Calculated properties

compound	space group	system	method	remark	result
yttrium fluoride (YF3)	P6_3/m	S replacing F	DFT-HSE06	further charges may be stable	ε(0/1-) − Ev 5.20 eV; Ec − ε(0/1-) 5.23 eV
alpha-rhombohedral boron	-	substitutional Si, 18h site at (0.14, 0.86, 0.14)	DFT-HSE06	-	ε(1+/0) − Ev 1.15 eV; Ec − ε(1+/0) 0.95 eV; ε(0/1-) − Ev 1.68 eV; Ec − ε(0/1-) 0.42 eV
calcium magnesium tungstate (Ca2MgWO6)	P2_1/c	Gd replacing Ca	r2SCAN with HSE06 band edges	further charges may be stable; Its formation energy is below zero at every Fermi level, so either the crystal takes up this defect in bulk, or a competing phase that would limit it isn't listed, or that is only the error of Gd's chemical potential; 4f levels left out	ε(1+/0) − Ev 3.94 eV; Ec − ε(1+/0) 0.91 eV
Sr2YAg5S6 (strontium yttrium silver sulfide)	C2/m	Sr monovacancy	r2SCAN with HSE06 band edges	further charges may be stable	ε(0/2-) − Ev 0.32 eV; Ec − ε(0/2-) 1.97 eV
2H-tungsten disulfide	-	F replacing S	DFT-HSE06	-	ε(1+/0) − Ev 0.66 eV; Ec − ε(1+/0) 0.93 eV; ε(0/1-) − Ev 1.39 eV; Ec − ε(0/1-) 0.19 eV
silver metagermanate (Ag2GeO3)	P2_12_12_1	Ag monovacancy, 4a (0.02, 0.1, 0.27)	r2SCAN with HSE06 band edges	-	ε(0/1-) − Ev 0.15 eV; Ec − ε(0/1-) 1.16 eV
Mg2Si2AsP3	C2	Si on Mg's site	DFT-HSE06	-	ε(2+/1+) − Ev 1.29 eV; Ec − ε(2+/1+) 0.65 eV; ε(1+/0) − Ev 1.53 eV; Ec − ε(1+/0) 0.40 eV
Zn3Te2Se	Cc	Te monovacancy, 4a (0.39, 0.25, 0.64)	DFT-HSE06	further charges may be stable	ε(2+/0) − Ev 1.01 eV; Ec − ε(2+/0) 1.21 eV